Crystal; Symmetry; System; Method; Remark; Result
YMg2Pt9; P4/mmm; -; r2SCAN; -; "CIELAB lightness 81; CIELAB a* (+ red, − green) -3; b* (CIELAB color) -6; CIELAB chroma C* 7"
In0.8125Al0.1875As0.8125Sb0.1875/GaSb heterostructure, coherently strained to (001)-oriented GaSb; -; -; HSE06+SOC; -; "conduction-band edge of GaSb above that of In0.8125Al0.1875As0.8125Sb0.1875 0.638 eV; valence-band edge of In0.8125Al0.1875As0.8125Sb0.1875 above that of GaSb -0.500 eV; calculated energy gap of In0.8125Al0.1875As0.8125Sb0.1875 0.451 eV; calculated energy gap of GaSb 0.589 eV"
DyErGeCl2; #156; -; r2SCAN+rVV10; -; "conduction-band effective mass parallel to the ab plane 0.21 m₀; effective mass of electrons along the crystallographic c axis 0.97 m₀"
NbCr2Pt8; Immm; -; r2SCAN; -; "D(E_F) with spin-orbit interaction 0.47 per eV per atom; binding energy per atom relative to free atoms (SOC included) 5.35 eV per atom"
Sr6UO8; #225; -; r2SCAN+U; -; calculated E_gap 1.2 eV
CoSi(110)/Ru2Si(010); -; -; r2SCAN+rVV10; -; "W_sep 3.84 J m-2; shortest film–substrate distance 2.32 Å; Φ(CoSi) − Φ(Ru2Si) 0.151 eV"
Na2NpSbTe4; #10; -; r2SCAN+rVV10; -; "energy above the hull (EAH) 9 meV per atom; E_coh per atom 3.42 eV per atom; mass density 5.94 g/cm^3; E_form (SOC) -0.870 eV per atom"
H3SI; #160; -; r2SCAN+rVV10; -; "DOS effective mass m_d* of the conduction band 2.2 m₀; effective DOS N_c (T = 300 K) 8e+19 cm^-3; energy distance from the lowest conduction band to the next 0.08 eV; effective mass of holes 1.3 m₀; DOS effective mass m*_DOS (holes) 2.6 m₀; N_v at 300 K 1.1e+20 cm^-3"
SrIn2NpCl8; P2/m; -; r2SCAN+rVV10; -; V/N 27 Å³/atom
Zr5Fe4Co; #123; -; r2SCAN+SOC; -; "Co orbital moment for magnetization along the b axis 0.050 μB; orbital magnetic moment of cobalt with spins along c 0.048 μB"
Lu2FeAl4Ge2; I4/mmm; -; r2SCAN; -; "5d-projected local density of states at the Fermi level per eV per lutetium atom 0.51; 4f-projected local density of states at the Fermi level per eV per lutetium atom 0.003; 3d-projected local density of states at the Fermi level per eV per iron atom 0.72; 3p-projected local density of states at the Fermi level per eV per aluminum atom 0.24; 4s-projected local density of states at the Fermi level per eV per germanium atom 0.009; 4p-projected local density of states at the Fermi level per eV per germanium atom 0.18"
Mn3Rh4Sn; #139; -; r2SCAN; -; "C11 307 GPa; C12 86.7 GPa; C13 130 GPa; C33 275 GPa; C44 107 GPa; C66 67.1 GPa"
KZn4AsP2; #166; -; r2SCAN; -; "shortest Zn–P bond length 2.35 Å; shortest Zn–As bond length 2.58 Å; shortest K–P bond length 3.31 Å"
MnRh2Se4; #227; -; r2SCAN and HSE06; -; static k value 12
calcium hexaluminate (CaAl12O19); #186; -; r2SCAN; -; heat capacity per unit mass at constant volume and 298 K 0.770 kJ/(kg K)
Ir3Zn2; #166; -; r2SCAN; -; electronic DOS at the Fermi energy 0.44 per eV per atom
TaNbCr4; #216; -; MACE-MPA-0 (machine-learned potential); -; wavenumber of the lowest-lying optical phonon at the Brillouin zone centre (negative if imaginary) 123.0 cm⁻¹
SnTeSe4; P2/m; at 600 K; r2SCAN+rVV10; -; "median phonon MFP for thermal transport 17 nm; v_median of heat-carrying phonons 1.9 km/s; median lifetime of heat-carrying phonons 7.9 ps"
ScAlN2; Pmc21; -; r2SCAN; -; "principal EFG component V_zz at the Sc site 2.90 ×10²¹ V/m²; EFG asymmetry (Sc) 0.96; magnitude of C_Q(Sc) 15.4 MHz; highest pure quadrupole resonance frequency of scandium 2.98 MHz; principal EFG component V_zz at the Al site 0.73 ×10²¹ V/m²; EFG asymmetry (Al) 0.89"
ZnSnSbP; #9; -; r2SCAN+SOC; The undoped crystal's own electrons and holes change the coefficient by 10 μV/K or more up to 10¹⁸ per cm³ at 600 K and up to 10¹⁹ at 900 K, and the second set's often at heavier doping and lower temperature too. Those values hang on the gap, and on giving electrons and holes the same relaxation time. r2SCAN usually makes a gap too narrow. HSE06 gives these bands a gap of 0.91 eV; "intrinsic conductivity per unit relaxation time (σ/τ) at T = 300 K 3e-05 ×10¹⁸ per Ω m s; intrinsic conductivity per unit relaxation time (σ/τ) at T = 600 K 0.018 ×10¹⁸ per Ω m s; intrinsic conductivity per unit relaxation time (σ/τ) at T = 900 K 0.23 ×10¹⁸ per Ω m s"
Co4NiRh; P-1; -; r2SCAN; -; "first-neighbor distance r(Co–Co) 2.43 Å; shortest Co–Ni bond length 2.50 Å; shortest Co–Rh bond length 2.51 Å"
CaMgMo2N6; #1; +2% equibiaxial strain in (010); r2SCAN; doubtful; hole effective mass (harmonic mean over directions) 1.043 m₀
CdMnCrS4; #74; -; r2SCAN; -; "magnetic moment at the Mn site 3.85 μB; magnetic moment at the Cr site 2.78 μB"
Mg14ZnNiO16; P4/mmm; -; r2SCAN+U; without LO-TO splitting; highest phonon wavenumber at q = 0 (without LO–TO splitting) 629 cm⁻¹
BaCaZr2O6; I4mm; -; HSE06; -; calculated E_gap 4.9 eV
Rb2Sc(IO3)6; #148; -; r2SCAN; -; worst-axis ρ_0λ 118 ×10⁻¹⁶ Ω m²
C5H6ClN3O; #62; -; r2SCAN+rVV10; -; conduction-band effective mass 5.80 m₀
B2 HfOs; -; holes; HSE06+SOC; -; "(S²σ/τ)_max at T = 300 K 1.5 ×10¹⁰ W/(m K² s); (S²σ/τ)_max at T = 600 K 5.4 ×10¹⁰ W/(m K² s); (S²σ/τ)_max at T = 900 K 12 ×10¹⁰ W/(m K² s)"
Sr2HfIrO6; C2/m; -; r2SCAN; -; "DOS near E_F (about ±0.2 eV) 0.349 states/eV per atom; degree of spin polarisation around E_F -91.03 %; arithmetic mean of the Voigt and Reuss shear moduli 51.87 GPa; Hill-averaged Young's modulus 142.2 GPa; largest atomic spin magnetic moment 0.520 μB; Poisson's ratio (Hill) 0.371"
La3AlC; Pm-3m; -; r2SCAN; -; "average net Bader charge per La atom 1.30 e; average net Bader charge per Al atom -1.91 e; average net Bader charge per C atom -1.99 e"
MgZrCuZn; #216; -; HSE06; -; ΔH_f -0.2 eV per atom
ZrTa2; #194; -; r2SCAN; -; "CIELAB lightness 81; CIELAB a* (+ red, − green) 1; b* (CIELAB color) -2; CIELAB chroma C* 2"